TlCo2Th2 [Pmmn, orthorhombic]; r2SCAN+rVV10; total magnetic moment 0.00 μB per formula unit
BaTb2MgO5 [Immm]; r2SCAN (remark: 4f moments left out); total magnetic moment 0.00 μB/formula unit
Ba2O3 [P4mm, tetragonal]; r2SCAN; net magnetic moment per formula unit 0.00 μB
CoFeHfB2 [I-4m2, tetragonal]; r2SCAN; net magnetic moment 3.1 μB/formula unit
PuAc3Cs3S8 [R-3m, rhombohedral]; r2SCAN+rVV10; net magnetic moment per formula unit 4.00 μB
PdCa3O4 [C2/m, monoclinic]; r2SCAN; total magnetic moment 0.00 μB per formula unit
Al2CuPt2CoTa2 [P-4m2, tetragonal]; LDA (remark: another spin order may be lower); magnetic moment per formula unit 0.95 μB
Ti3Nb2Mn3 [Immm]; r2SCAN; total magnetic moment per formula unit 0.00 μB
Ca2CoIr2 [Immm]; r2SCAN; magnetic moment 0.00 μB per formula unit
BiSrLi [F-43m, cubic]; r2SCAN+rVV10; magnetic moment 0.00 μB per formula unit
lithium thioantimonate (Li3SbS4) [P-43m, cubic]; HSE06; total magnetic moment 0.00 μB per formula unit
ScWB3 [Cmcm]; r2SCAN; net magnetic moment 0.00 μB/formula unit